Task: estimate the r2SCAN result for monoclinic AgMgGe2O6 in C2/c, monoclinic.
Answer: average volume per atom 12.0 Å³ per atom

Q: What does PBEsol give for orthorhombic Nb2MoW in Imm2, orthorhombic?
A: The average volume per atom is 16.3 Å³ per atom.